Computed values

NiAl$_3$ in P4$_2$/n, no. 86 / r²SCAN / states at the Fermi level per eV per atom of its element (Ni 3d): 0.29 / states at the Fermi level per eV per atom of its element (Al 3p): 0.25
Hf4Ru7As6 in P21/m / r²SCAN / volume: 16.5 Å³ per atom
Mg$_2$HgZnSe$_4$ in I-42m, no. 121, conduction-band electrons / r²SCAN+SOC / highest power factor over relaxation time (300 K): 1.6 ×10¹⁰ W/(m K² s) / highest power factor over relaxation time (600 K): 4.3 ×10¹⁰ W/(m K² s) / highest power factor over relaxation time (900 K): 7.7 ×10¹⁰ W/(m K² s)
CuMg$_2$WO$_6$ in P2$_1$/c, no. 14 / r²SCAN / mean electron effective mass: 4.40 electron masses